Simulation summary

Compound; Symmetry; System; Theory; Remark; Result
a-In18.6Zn14.9Sn7.9O58.6; -; -; r²SCAN+rVV10; a learned potential made the glass; "electronic dielectric constant 4.41; static dielectric constant 15.6"
orthorhombic germanium selenide; -; arsenic-on-selenium substitution, growth conditions most conducive to defect formation; r²SCAN+rVV10 with HSE06 band edges; -; "formation energy with Fermi level at valence band top (charge +1) 1.37 eV; formation energy with Fermi level at valence band top (charge 0) 1.24 eV; formation energy with Fermi level at valence band top (charge -1) 1.29 eV"
InAsO4·H2O; P-1; -; r2SCAN meta-GGA; -; formation energy -1.42 eV per atom
Y6PTe3S2; C2/m; -; r²SCAN+rVV10; -; resistivity times mean free path along worst axis 72.7 ×10⁻¹⁶ Ω m²
MgZr2Al; P4/mmm; -; DFT-LDA; without LO-TO splitting; highest zone-center phonon 321 cm⁻¹
strontium rhodium hafnium oxide (Sr23RhHf4O32); Amm2; -; r2SCAN meta-GGA; -; volume 17.2 Å³ per atom
Y4Ni3Zn intermetallic; Pmm2; -; r2SCAN meta-GGA; -; "width of hyperbolic range 0.00 eV; mean interband ε2 from 800 to 2500 nm 41"
Cs6At2Br3; C2/m; -; HSE06 hybrid DFT; -; calculated band gap 0.00 eV
HfTiMoAg intermetallic; P4mm; -; HSE06 hybrid DFT; -; lowest optical phonon at the zone centre (negative if imaginary) 73.50 cm⁻¹
CrN2 (chromium dinitride); P63/mmc; -; HSE06 hybrid DFT; -; calculated band gap 0.72 eV
CdZn2SeTe2; P3m1; uniaxial strain ε = +0.75% along [11-20]; MACE-MPA-0 (machine-learned potential); -; volume 30.1 Å³ per atom
wurtzite zinc oxide; -; magnesium–tin defect pair (Mg_Zn–Sn_Zn); r2SCAN meta-GGA; -; "binding energy (positive if they attract) (Mg_Zn(0) + Sn_Zn(+2) → Mg_Zn–Sn_Zn(+2)) -0.01 eV; binding energy (positive if they attract) (Mg_Zn(0) + Sn_Zn(+1) → Mg_Zn–Sn_Zn(+1)) -0.03 eV"